Simulation summary

## orthorhombic Mg6MnPt5 (Immm)
r2SCAN results
E_hull: 33 meV atom⁻¹
cohesive energy Ec: 4.27 eV per atom
DOS at the Fermi level: 0.24 per eV per atom
bare Sommerfeld coefficient: 6.7 mJ/(mol K²)
ρ: 10.3 g/cm^3
DFT+SOC formation energy: -0.747 eV per atom

## CuSbSn (F-43m)
PBEsol results
lowest zone-center optical phonon frequency (negative if imaginary): 94.03 cm^-1
constant-pressure heat capacity (Cp) at 300 K: 75.84 J/(mol K)
third-law entropy at 298.15 K: 139.23 J/(mol K)

## tetragonal IrMg2Pt (P4/mmm)
r2SCAN results
E_hull: 38 meV atom⁻¹
cohesive energy Ec: 4.67 eV per atom
DOS at the Fermi level: 0.34 per eV per atom
bare Sommerfeld coefficient: 3.16 mJ/(mol K²)
ρ: 12.05 g/cm^3
DFT+SOC formation energy: -0.584 eV per atom

## NiAs-type NiTe
PET-OMAD-S (machine-learned potential) results
third-law entropy at 298.15 K: 78.38 J/(mol K)
experiment: standard entropy = 80.1 J/(mol K) (298 K)

## a-(Zr0.73Hf0.19Si0.08)O2
r2SCAN+rVV10 results
remark: a learned potential made the glass
vibrational entropy (300 K): 2.25 k_B per atom
zero-point energy (ZPE): 70.9 meV atom⁻¹

## Ca3Rh2Ga3 (Pnma)
r2SCAN results
E_hull: 11 meV atom⁻¹
cohesive energy Ec: 3.90 eV per atom
DOS at the Fermi level: 0.49 per eV per atom
bare Sommerfeld coefficient: 9.28 mJ/(mol K²)
ρ: 5.11 g/cm^3

## PdIn
r2SCAN results
relative volume of formation: -15.4 %
formation energy relative to the pure elements: -110.6 kJ/mol
energy with respect to the most stable combination of other phases: 0.132 kJ/mol
tensile modulus: 91.4 GPa
B0: 134 GPa
shear modulus G: 33 GPa

## tetragonal Ba4In3Zn (P4/mmm)
r2SCAN results
E_hull: 63 meV atom⁻¹
cohesive energy Ec: 2.53 eV per atom
DOS at the Fermi level: 0.76 per eV per atom
bare Sommerfeld coefficient: 14.32 mJ/(mol K²)
ρ: 5.29 g/cm^3

## triclinic Cu3Ir4Ni3Pt4 (P1)
PBEsol+DMFT results
Sommerfeld coefficient: 52.93 mJ/(mol K²)

## triclinic ordered Hf0.875Ti0.125O2 (P-1)
r2SCAN results
phonon entropy Sph(50 K): 3.0 J/(mol K)
phonon entropy Sph(100 K): 12.9 J/(mol K)
phonon entropy Sph(200 K): 35.4 J/(mol K)
phonon entropy Sph(298 K): 55.2 J/(mol K)
phonon entropy Sph(600 K): 99.6 J/(mol K)
phonon entropy Sph(1000 K): 136.2 J/(mol K)

## monoclinic In5Sn (C2/m)
r2SCAN results
cohesive energy Ec: 2.52 eV per atom
DOS at the Fermi level: 0.44 per eV per atom
bare Sommerfeld coefficient: 6.24 mJ/(mol K²)
ρ: 7.11 g/cm^3
DFT+SOC formation energy: 0.022 eV per atom

## hexagonal GeRu2 (P6_3/mmc)
PBEsol+DMFT results
Sommerfeld coefficient: 19.359 mJ/(mol K²)

## CsCl-type FNa
r2SCAN, harmonic results
band-edge frequency ratio f_upper/f_lower of the first phononic bandgap calculated with r2SCAN (1 if no gap exists): 1
vibrational zero-point energy at the r²SCAN level: 39.0 meV atom⁻¹
r2SCAN vibrational entropy at 298 K: 56.2 J/(mol K)
experiment: FNa (Fm-3m): standard entropy = 51.46 J/(mol K) (298.15 K)

## orthorhombic Mg2NiZn2 (Ibam)
r2SCAN results
E_hull: 115 meV atom⁻¹
cohesive energy Ec: 2.32 eV per atom
DOS at the Fermi level: 0.28 per eV per atom
bare Sommerfeld coefficient: 3.25 mJ/(mol K²)
ρ: 4.90 g/cm^3

## tetragonal MgN2Zr (I4_1/amd)
r2SCAN, harmonic results
band-edge frequency ratio f_upper/f_lower of the first phononic bandgap calculated with r2SCAN (1 if no gap exists): 1
vibrational zero-point energy at the r²SCAN level: 68.1 meV atom⁻¹
r2SCAN vibrational entropy at 298 K: 68.0 J/(mol K)

## tetragonal Al2GaZn2 (I4/mmm)
a learned potential, harmonic, at constant volume, without any electrons' part, on a structure that the potential relaxed and DFT didn't results
lattice specific heat Cv at 298 K (harmonic phonons, ML potential): 119.0 J/(mol K)

## rhombohedral CrInO3 (R-3)
r2SCAN+U results
phonon entropy Sph(50 K): 4.0 J/(mol K)
phonon entropy Sph(100 K): 17.0 J/(mol K)
phonon entropy Sph(200 K): 52.5 J/(mol K)
phonon entropy Sph(298 K): 85.5 J/(mol K)
phonon entropy Sph(600 K): 160.0 J/(mol K)
phonon entropy Sph(1000 K): 220.5 J/(mol K)

## orthorhombic CuIr2Zn3 (Cmmm)
r2SCAN results
E_hull: 12 meV atom⁻¹
cohesive energy Ec: 3.98 eV per atom
DOS at the Fermi level: 0.16 per eV per atom
bare Sommerfeld coefficient: 2.22 mJ/(mol K²)
ρ: 13.45 g/cm^3
DFT+SOC formation energy: -0.207 eV per atom

## tetragonal Co2O4Zn (P4_122)
r2SCAN, quasi-harmonic to first order, at constant pressure, with the electrons' part, if any results
constant-pressure heat capacity Cp at 300 K computed with the r2SCAN functional: 133.7 J/(mol K)

## tetragonal ordered ZnTe0.5Se0.5 (P-4m2)
r2SCAN+rVV10 results
average atomic volume at 300 K: 25.41 Å3/atom
mass density at 300 K: 5.51 g/cm^3
B_static: 59 GPa
bulk modulus at 0 K: 58 GPa
bulk modulus at 300 K: 57 GPa
isobaric heat capacity at 300 K: 48.0 J/(mol K)

## Sc8TiGa2 (C2/m)
r2SCAN results
E_hull: 87 meV atom⁻¹
cohesive energy Ec: 4.08 eV per atom
DOS at the Fermi level: 0.87 per eV per atom
bare Sommerfeld coefficient: 22.5 mJ/(mol K²)
ρ: 3.77 g/cm^3

## SrRh2GaSn (P4/nmm)
r2SCAN results
E_hull: 19 meV atom⁻¹
cohesive energy Ec: 4.46 eV per atom
DOS at the Fermi level: 0.45 per eV per atom
bare Sommerfeld coefficient: 5.35 mJ/(mol K²)
ρ: 7.76 g/cm^3
DFT+SOC formation energy: -0.704 eV per atom

## monoclinic BaO5Ti2 (C2)
r2SCAN results
constant-volume heat capacity at 50 K: 24.0 J/(mol K)
constant-volume heat capacity at 100 K: 64.0 J/(mol K)
constant-volume heat capacity at 200 K: 123.2 J/(mol K)
constant-volume heat capacity at 298 K: 153.6 J/(mol K)
constant-volume heat capacity at 600 K: 184.8 J/(mol K)
constant-volume heat capacity at 1000 K: 193.6 J/(mol K)

## cubic CuTa3 (Pm-3n)
PET-OMAD-S (machine-learned potential) results
lowest zone-center optical phonon frequency (negative if imaginary): 73.44 cm^-1
linear CTE α_avg (300 K): 7.921 ×10⁻⁶ K⁻¹
Grüneisen constant γ at 300 K: 1.709
constant-pressure heat capacity (Cp) at 300 K: 98.00 J/(mol K)
third-law entropy at 298.15 K: 163.44 J/(mol K)

## orthorhombic BaNiSr2 (Pnna)
r2SCAN results
E_hull: 79 meV atom⁻¹
cohesive energy Ec: 2.52 eV per atom
DOS at the Fermi level: 0.44 per eV per atom
bare Sommerfeld coefficient: 4.12 mJ/(mol K²)
ρ: 3.49 g/cm^3

## orthorhombic MoNi3 (Pmmn)
PBEsol+DMFT results
Sommerfeld coefficient: 10.144 mJ/(mol K²)

## rhombohedral AgCu4Pt2Ru (R-3m), (11-20) in-plane biaxial strain of +1.5%
PBEsol+DMFT results
Sommerfeld coefficient: 31.440 mJ/(mol K²)

## rhombohedral KO2Tl (R-3m)
r2SCAN results
phonon entropy Sph(50 K): 11.6 J/(mol K)
phonon entropy Sph(100 K): 36.0 J/(mol K)
phonon entropy Sph(200 K): 80.4 J/(mol K)
phonon entropy Sph(298 K): 114.0 J/(mol K)
phonon entropy Sph(600 K): 179.2 J/(mol K)
phonon entropy Sph(1000 K): 229.2 J/(mol K)

## tetragonal Pt5V4Zn (P4/mmm)
r2SCAN results
E_hull: 30 meV atom⁻¹
cohesive energy Ec: 5.50 eV per atom
DOS at the Fermi level: 0.64 per eV per atom
bare Sommerfeld coefficient: 15.2 mJ/(mol K²)
ρ: 14.53 g/cm^3
DFT+SOC formation energy: -0.630 eV per atom

## Sc3OsO (Cmcm)
r2SCAN results
E_hull: 35 meV atom⁻¹
cohesive energy Ec: 6.14 eV per atom
DOS at the Fermi level: 0.69 per eV per atom
bare Sommerfeld coefficient: 8.10 mJ/(mol K²)
ρ: 7.07 g/cm^3
DFT+SOC formation energy: -1.522 eV per atom

## orthorhombic AuNbV (Fmm2)
r2SCAN results
E_hull: 90 meV atom⁻¹
cohesive energy Ec: 4.91 eV per atom
DOS at the Fermi level: 0.64 per eV per atom
bare Sommerfeld coefficient: 4.56 mJ/(mol K²)
ρ: 11.55 g/cm^3
DFT+SOC formation energy: -0.095 eV per atom

## amorphous silicon aluminum calcium oxide (Si0.56Al0.38Ca0.06O1.75)
r2SCAN+rVV10 results
remark: a learned potential made the glass
vibrational entropy (300 K): 1.73 k_B per atom
zero-point energy (ZPE): 97.8 meV atom⁻¹